CuGeAsS (space group R3m) / r2SCAN (remark: without LO-TO splitting) / highest zone-center phonon frequency 379 cm-1
In4NSbPAs (space group Cm), +0.75% axial strain in the [010] direction / r2SCAN (remark: without LO-TO splitting) / highest zone-center phonon frequency 496 cm-1
VAu4 (space group I4/mmm) / HSE06 (remark: without LO-TO splitting) / highest zone-center phonon frequency 246 cm-1
BeCd3Te4 (space group I-42m) / PET-OMAD-S (machine-learned potential) (remark: without LO-TO splitting) / highest zone-center phonon frequency 424 cm-1
TiOsFeAl (space group F-43m) / PET-OMat-S (machine-learned potential) (remark: without LO-TO splitting) / highest zone-center phonon frequency 331 cm-1
CrB4 (space group Immm), -0.8% uniaxial strain along [100] / MACE-MPA-0 (machine-learned potential) (remark: without LO-TO splitting) / highest zone-center phonon frequency 878 cm-1
NiGaP (space group F-43m) / AM05 (remark: without LO-TO splitting) / highest zone-center phonon frequency 233 cm-1
Ba2Mn(BO3)2 (space group C2/m) / r2SCAN+U (remark: without LO-TO splitting) / highest zone-center phonon frequency 1219 cm-1
Y2Ga2AlN5 (space group R-3m) / PBEsol (remark: without LO-TO splitting) / highest zone-center phonon frequency 655 cm-1
BaScPd2Ga2 (space group P-3m1) / PET-MAD-S 1.6 (machine-learned potential) (remark: without LO-TO splitting) / highest zone-center phonon frequency 208 cm-1
lanthanum fluoride selenide (LaSeF) (space group Pnma) / r2SCAN+rVV10 (remark: without LO-TO splitting) / highest zone-center phonon frequency 382 cm-1
NiSnF6 (space group R-3), -2% uniaxial strain along [0001] / MACE-MPA-0 (machine-learned potential) (remark: without LO-TO splitting) / highest zone-center phonon frequency 599 cm-1
Rb2ZnGeTe4 (space group I-42m) / r2SCAN (remark: without LO-TO splitting) / highest zone-center phonon frequency 232 cm-1
Al4NSb3 (space group I-42m), +1.5% axial strain in the [110] direction / MACE-MPA-0 (machine-learned potential) (remark: without LO-TO splitting) / highest zone-center phonon frequency 498 cm-1
Co2ZnSi2 (space group P4/mbm) / MACE-MPA-0 (machine-learned potential) (remark: without LO-TO splitting) / highest zone-center phonon frequency 393 cm-1
HfTaGaC (space group P-3m1), -1% isotropic strain within the (11-20) plane / r2SCAN (remark: without LO-TO splitting) / highest zone-center phonon frequency 659 cm-1
Mg2YPd3 (space group P4/mmm) / HSE12s (remark: without LO-TO splitting) / highest zone-center phonon frequency 272 cm-1
CdHg5S4Te2 (space group P3m1) / SevenNet-0 (machine-learned potential) (remark: without LO-TO splitting) / highest zone-center phonon frequency 256 cm-1
ScCdNi4 (space group F-43m), -1% axial strain in the [001] direction / r2SCAN (remark: without LO-TO splitting) / highest zone-center phonon frequency 346 cm-1
WAl5 (space group R32), +3.6% uniaxial strain along [1-100] / PBEsol (remark: without LO-TO splitting) / highest zone-center phonon frequency 403 cm-1
Fe7Al2 (space group P-3m1) / PBEsol (remark: without LO-TO splitting) / highest zone-center phonon frequency 367 cm-1
MgIrGa (space group I4mm), +1% isotropic strain within the (001) plane / HSE06 (remark: without LO-TO splitting) / highest zone-center phonon frequency 329 cm-1
Na2Fe(HPO3)2 (space group Pnma) / r2SCAN+U (remark: has imaginary modes; without LO-TO splitting) / highest zone-center phonon frequency 2495 cm-1
Hf3Te2 (space group I4/mmm), -0.75% isotropic strain within the (001) plane / r2SCAN+D3(BJ) (remark: without LO-TO splitting) / highest zone-center phonon frequency 173 cm-1
SrNbF6 (space group R-3m) / r2SCAN (remark: without LO-TO splitting) / highest zone-center phonon frequency 631 cm-1
ytterbium thioaluminate (YbAl2S4) (space group Cccm) / r2SCAN (remark: without LO-TO splitting) / highest zone-center phonon frequency 522 cm-1
TiAu2Zn (space group P4/mmm) / r2SCAN (remark: without LO-TO splitting) / highest zone-center phonon frequency 222 cm-1
RuCoNiAl3 (space group P4mm), +2% biaxial strain in (110), no Poisson relaxation / PBEsol (remark: without LO-TO splitting) / highest zone-center phonon frequency 364 cm-1
Zn2STe (space group P3m1), +2.4% biaxial strain in (11-20), no Poisson relaxation / PET-OMat-S (machine-learned potential) (remark: without LO-TO splitting) / highest zone-center phonon frequency 288 cm-1
Ba6PtAg (space group Amm2) / HSE06 (remark: without LO-TO splitting) / highest zone-center phonon frequency 92 cm-1
ZrNi6Si4 (space group P-6m2) / PBEsol (remark: without LO-TO splitting) / highest zone-center phonon frequency 432 cm-1
HoCoSi2 (space group Cmcm) / r2SCAN (remark: without LO-TO splitting) / highest zone-center phonon frequency 445 cm-1